DFT results

Compound	Symmetry	Theory	Result
BeCu2HfTe4	I-4	DFT-r2SCAN	conventional cell volume 432.7 Å³; number of atoms in the cell 16; volume per atom 27.04 Å³
Ga2AlSb3	Cm	DFT-PBE	conventional cell volume (24 atoms) 722.6 Å³; volume per atom 30.11 Å³